Be4Te3Se (P-4m2) / AFQMC on cohesion (with the RPA's size correction) / AFQMC cohesive energy: 3.61 eV/atom / correlation share of E_coh: 33 %
Sr₄Sb₂O (#139) / AFQMC on cohesion (with the RPA's size correction) / AFQMC cohesive energy: 3.64 eV/atom / correlation share of E_coh: 41 %